Simulation summary

With DFT (LDA), we obtain for Sb1 Sc2 Se1 in R3m a unit cell volume (hexagonal axes) of 261.8 Å³, a number of atoms in the cell of 12 and a volume per atom of 21.81 Å³.
Calculations on Ag4 Ba1 Pd2 in I4/mmm with r2SCAN+SOC yield a unit cell volume of 279.9 Å³ and a number of formula units Z of 2.